First-principles data

1. Ag<sub>2</sub>CdGeSe<sub>3</sub>Te (Cm, No. 8), biaxially strained by +1.6% in the (010) plane: vdW-DF2 (remark: without LO-TO splitting) top zone-centre optical mode 210 cm^-1
2. CaScS2F (P4/nmm), at 300 K: DFT-r2SCAN median speed of the phonons responsible for heat conduction along the hardest heat-flow direction 2.6 km s⁻¹, κ-weighted median phonon lifetime for transport along the least conductive direction 12 ps
3. VO<sub>2</sub> (vanadium oxide) (C2/m, No. 12): r2SCAN+U shifted to the HSE06 gap refractive index n (λ → ∞) 2.44, high-frequency dielectric constant ε<sub>∞</sub> 5.93, 589 nm refractive index 2.66, long-wavelength birefringence 0.069, birefringence (λ = 589 nm) 0.319, photon energy hν at the 1 per micron onset of direct absorption 1.91 eV [experiment: VO2 (P21/c): refractive index = 2.76 (at 3400 nm), electronic permittivity = 9.7]
4. As<sub>2</sub>TeS<sub>2</sub> (Pnma, No. 62): r2SCAN+rVV10 average volume per atom 24.4 Å^3/atom
5. ferruccite (NaBF<sub>4</sub>), (001) slab, outermost layer F, subsurface NaBF<sub>2</sub>, from the bulk band edges: DFT-HSE06 surface electron affinity (EA) 0.54 eV
6. Ag2InBSe4 (I-4): DFT-r2SCAN Ag 4d PDOS per atom integrated over occupied states 9.9, barycentre of the filled part of the Ag 4d band referenced to the valence band edge E<sub>v</sub> -3.35 eV, In 5s PDOS per atom integrated over occupied states 1.1, barycentre of the filled part of the In 5s band referenced to the valence band edge E<sub>v</sub> -6.23 eV, In 5p PDOS per atom integrated over occupied states 1.6, B 2p PDOS per atom integrated over occupied states 2.3
7. Ba<sub>2</sub>BiAlTe<sub>5</sub> (barium bismuth aluminum telluride) (Cmc2<sub>1</sub>, No. 36): r2SCAN+rVV10 electron mass parallel to the a-axis 0.15 m_e, c-axis electron effective mass 0.61 m_e, b-axis electron effective mass 1.2 m_e
8. Sr<sub>2</sub>Au<sub>2</sub>ZnSi<sub>5</sub> (strontium gold zinc silicide) (Amm2, No. 38), uniaxial strain ∥ [100]: +1%, transverse dimensions constant: DFT-r2SCAN (remark: without LO-TO splitting) top zone-centre optical mode 348 cm^-1
9. Y<sub>2</sub>HfN<sub>3</sub> (yttrium hafnium nitride) (I4/mmm, No. 139): DFT-r2SCAN PDOS(E<sub>F</sub>) of yttrium 4d orbitals per eV per atom of Y 0.25, PDOS(E<sub>F</sub>) of hafnium 5d orbitals per eV per atom of Hf 0.35, PDOS(E<sub>F</sub>) of nitrogen 2p orbitals per eV per atom of N 0.059
10. BaRh<sub>2</sub>Ge<sub>2</sub> (barium rhodium germanide) (I4/mmm, No. 139): r2SCAN + SOC (remark: The undoped crystal's own electrons and holes change the coefficient by 10 μV/K or more up to 10²¹ per cm³ at 300 K, up to 10²¹ at 600 K and up to 10²¹ at 900 K, and the second set's often at heavier doping and lower temperature too. Those values, of which some even have their sign reversed, hang on the overlap, and on giving electrons and holes the same relaxation time. HSE06 gives these bands no gap) intrinsic σ/τ along the a axis at room temperature 150 ×10¹⁸ per Ω m s, intrinsic σ/τ along the a axis at 600 K 150 ×10¹⁸ per Ω m s, intrinsic σ/τ along the a axis at 900 K 160 ×10¹⁸ per Ω m s, intrinsic σ/τ along c at room temperature 310 ×10¹⁸ per Ω m s, intrinsic σ/τ along c at 600 K 310 ×10¹⁸ per Ω m s, intrinsic σ/τ along c at 900 K 310 ×10¹⁸ per Ω m s
11. PbSeO3 (P21/m): r2SCAN shifted to the HSE06 gap photon energy hν at the 1 per micron onset of direct absorption 4.17 eV, calculated absorption edge offset above E<sub>g</sub> 0.04 eV, photon energy hν at the 10 per micron onset of direct absorption 4.96 eV, α at 589 nm (direct transitions only) 0.00 per μm, η<sub>max</sub> of an ideal 0.5 μm thick solar cell (direct transitions only) 0.0 %
12. SrPS<sub>4</sub> (P-1, No. 2): r2SCAN+rVV10 E above hull 61 meV/atom, atomization energy per atom 4.02 eV atom⁻¹, ρ 2.76 g cm⁻³